Calculated properties

strontium magnesium fluoride (P21/c, monoclinic) by r²SCAN shifted to the HSE06 gap => static refractive index n(0) 1.43, clamped-ion dielectric permittivity ε(∞) 2.04, n(589 nm) 1.43, long-wavelength birefringence 0.014, birefringence at a wavelength of 589 nm 0.015, Abbe number 110